tetragonal Fe₂NiInN (P4/mmm, No. 123)
functional: r²SCAN
unit cell volume (5 atoms): 59.00 Å³
volume per atom: 11.80 Å³

orthorhombic Hf₃TaSiC (Aem2, No. 39)
functional: HISS
cell volume (Z = 4): 382.0 Å³

tetragonal SrSbSe₂F (P4/nmm, No. 129)
functional: PET-MAD-S 1.6+D3(BJ) (machine-learned potential)
cell volume V (Z = 2): 238.8 Å³

VCr2AlB4 (Pmmm)
functional: r²SCAN
conventional cell volume (Z = 1): 70.72 Å³

tetragonal MnNi₃Ga (I4/m, No. 87)
functional: r²SCAN
cell volume V (40 atoms): 463.6 Å³

tetragonal Cu₃InS₄ (P4̄m2, No. 115)
functional: PBEsol
volume of the unit cell (8 atoms): 149.9 Å³

orthorhombic Na₂TlInBr₄ (Imma, No. 74)
functional: PET-MAD-S 1.6 (machine-learned potential)
unit cell volume (Z = 4): 1005 Å³

tetragonal HfCuZn₆ (P4/mmm, No. 123)
functional: PBEsol
cell volume V: 114.5 Å³
number of formula units Z: 1

AlVO4 (Fd-3m)
functional: HSE06
unit cell volume (Z = 8): 520.9 Å³

trigonal Li₂HgGa₂As (P3m1, No. 156)
functional: PET-OMAD-S (machine-learned potential)
unit-cell volume (6 atoms): 112.8 Å³

wurtzite BeO (P6₃mc, No. 186)
functional: rMS-RPBEl
volume of the unit cell (4 atoms): 28.35 Å³

orthorhombic TiCu₆Al₅ (Cmmm, No. 65)
functional: PET-MAD-S 1.6 (machine-learned potential)
remark: doubtful: it relaxed to a cell whose proportions differ from the given one's by over 8%
volume of the unit cell: 316.2 Å³
number of formula units Z: 2
volume per atom: 13.18 Å³

Mg5S3Se2 (R3m)
functional: PBEsol
volume of the unit cell (hexagonal axes, 30 atoms): 718.6 Å³
volume per atom: 23.95 Å³

B2 LuAu
functional: PET-OMAD-S (machine-learned potential)
volume of the conventional unit cell: 42.46 Å³
number of atoms in the cell: 2

MgAl₂O₄ spinel
functional: rigid-ion Morse (force field)
conventional cell volume: 525.9 Å³
number of atoms in the cell: 56
volume per atom: 9.392 Å³

tetragonal BaMgGeS₄ (I4̄, No. 82)
functional: r²SCAN
volume of the conventional unit cell: 372.0 Å³
number of formula units Z: 2

chalcopyrite LiGaSe₂
functional: r²SCAN
unit cell volume: 373.6 Å³
number of atoms in the cell: 16

monoclinic BaSrBeAs₂ (Cm, No. 8)
functional: PET-MAD-S 1.6 (machine-learned potential)
unit cell volume: 576.1 Å³
number of formula units Z: 4
volume per atom: 28.81 Å³

orthorhombic Y₂Zn₃ (Immm, No. 71)
functional: r2SCAN+rVV10
volume of the conventional unit cell (10 atoms): 207.8 Å³

orthorhombic Sr₂Si₅N₈ (Pmn2₁, No. 31)
functional: rVV10
cell volume: 373.8 Å³
number of atoms in the cell: 30

rhombohedral ScLuBiAlO₆ (R3, No. 146)
functional: SevenNet-l3i5 (machine-learned potential)
cell volume (hexagonal axes): 371.8 Å³
number of formula units Z: 3

cubic Hg₂Sn (Fm3̄m, No. 225)
functional: LDA
cell volume (Z = 4): 316.2 Å³

monoclinic ScV₃O₉ (C2/c, No. 15)
functional: r²SCAN
volume of the unit cell: 854.9 Å³
number of formula units Z: 4

rhombohedral Sb (R-3m)
functional: r2SCAN+D4
cell volume V (hexagonal axes, 6 atoms): 185.4 Å³
volume per atom: 30.90 Å³

Mg3SeTe2 (I-4m2)
functional: MACE-MPA-0 (machine-learned potential)
volume of the conventional unit cell: 380.1 Å³
number of atoms in the cell: 12

tetragonal KPt₂Be₂ (I4/mmm, No. 139)
functional: r²SCAN
volume of the conventional unit cell (10 atoms): 196.8 Å³
volume per atom: 19.68 Å³

tetragonal Nb₃MoRu₂ (P4/mmm, No. 123)
functional: r²SCAN
cell volume (Z = 1): 96.60 Å³

Ag2Cu (I4/mmm)
functional: PET-OMat-S (machine-learned potential)
unit cell volume (Z = 2): 94.86 Å³
volume per atom: 15.81 Å³

AmP (R-3m)
functional: r²SCAN
remark: not the ground state
volume of the unit cell (hexagonal axes, Z = 3): 145.5 Å³

Dy2S3 (R-3c)
functional: r²SCAN
unit cell volume (hexagonal axes, Z = 6): 756.6 Å³

cubic Gd₃ScCu₁₆Ga₄ (P4̄3m, No. 215)
functional: PBEsol
unit-cell volume (Z = 1): 342.0 Å³

trigonal SbB₅N₆ (P3m1, No. 156)
functional: PBE+D3(BJ)
cell volume (12 atoms): 130.7 Å³